InAl4Sb5 [Imm2]; r²SCAN+rVV10; magnetization M: 0.00 μB per atom
Zn3BeTe4 [P-43m]; r²SCAN+rVV10; magnetization M: 0.00 μB per atom
Rb3Mo10O30 [C2/m]; r²SCAN+U; magnetization M: 0.02 μB per atom
Pt3Se2 [P-1]; r²SCAN+rVV10; magnetization M: 0.00 μB per atom
LiZrSe2 [I41/amd]; PBEsol; magnetization M: 0.00 μB per atom
CrNi14Si [P4/mmm]; r2SCAN; magnetization M: 0.30 μB per atom
Mn3Sn3Te2O16 [Cm]; r²SCAN+U; magnetization M: 0.21 μB per atom
Nb2Ir6B [Fm-3m]; r2SCAN; magnetization M: 0.00 μB per atom
Cr4Al8Si3 [P-1]; r2SCAN; magnetization M: 0.00 μB per atom
Co4As3P [Pm]; r2SCAN; magnetization M: 0.16 μB per atom
BaLa3Mn4O12 [Im-3m]; r²SCAN+U; magnetization M: 0.75 μB per atom
Ba2InSnO6 [Fm-3m]; r2SCAN; magnetization M: 0.10 μB per atom
SrFeC [P21/c]; r2SCAN; magnetization M: 0.00 μB per atom
CaFe2Br8 [C2/m]; r²SCAN+U+rVV10; magnetization M: 0.00 μB per atom
CoNi2Cu [R-3m]; r2SCAN; magnetization M: 0.80 μB per atom
NbMnSi [P-62m]; r2SCAN; magnetization M: 0.00 μB per atom